Simulation summary

At the PBEsol+DMFT level, La₂Rh₃Ni (space group R-3m, No. 166) shows a γ_el of 9.936 mJ/(mol K²). At the PBEsol+DMFT level, TiFe₆Ge₄Si₂ (space group P6/mmm, No. 191) (under uniaxial strain of -1.5% in the [1-100] direction) shows a γ_el of 157.4 mJ/(mol K²). At the PBEsol+DMFT level, the (1 1 0) face of Sc₃Rh₂Ag (space group P4/mmm, No. 123) (film 4.5 angstroms in thickness) shows a γ_el of 11.412 mJ/(mol K²). At the PBEsol+DMFT level, CoMg8 (space group P-62m) shows a γ_el of 11.133 mJ/(mol K²). At the PBEsol+DMFT level, LiPtNiGa (space group F-43m, No. 216) shows a γ_el of 5.900 mJ/(mol K²). According to PBEsol+DMFT, TiMoN₂ (space group I4₁/amd, No. 141) has a γ_el of 6.688 mJ/(mol K²). According to PBEsol+DMFT, the (1 0 0) face of LaRhNiSnSb (space group P4/nmm, No. 129) (film 6.6 angstroms in thickness) has a γ_el of 9.680 mJ/(mol K²). At the PBEsol+DMFT level, Nb₂WMo (space group C2/m, No. 12) shows a γ_el of 6.212 mJ/(mol K²). At the PBEsol+DMFT level, Hf₂Ni₂Sn (space group P4₂/mnm, No. 136) shows a γ_el of 5.810 mJ/(mol K²). At the PBEsol+DMFT level, PdNi2Sn4 (space group C2/m) shows a γ_el of 6.489 mJ/(mol K²). At the PBEsol+DMFT level, Sc₃FeGa₃Ge₂ (space group P-62m, No. 189) (under biaxial strain of -2% in the (10-10) plane) shows a γ_el of 8.550 mJ/(mol K²). At the PBEsol+DMFT level, SrZrPd₂ (space group P4/mmm, No. 123) (under biaxial strain of -1% in the (001) plane) shows a γ_el of 5.740 mJ/(mol K²). At the PBEsol+DMFT level, TiN (space group Pm-3m, No. 221) shows a γ_el of 4.100 mJ/(mol K²). Experimentally, TiN (B1, Fm-3m) has a Sommerfeld coefficient of 3.3 mJ/(mol K²) (low-temperature specific heat). According to PBEsol+DMFT, L12 Pd₃Sn has a γ_el of 1.560 mJ/(mol K²). According to PBEsol+DMFT, FeSn₄ (space group P4/mcc, No. 124) (remark: doubtful: the k-mesh, or the interpolation on it, may be too coarse) has a γ_el of 6.720 mJ/(mol K²). According to PBEsol+DMFT, VW3Se7Te (space group P3m1) has a γ_el of 21.83 mJ/(mol K²).